Q: What does r²SCAN give for a (101) slab of orthorhombic YF3 (outermost layer F, subsurface F)?
A: The F surface-atom displacement along the outward normal, referenced to the slab center is -0.11 Å.

Q: What does LDA give for monoclinic HgNaGe [P2_1/c]?
A: The net magnetic moment μ is 0.0 Bohr magnetons per atom.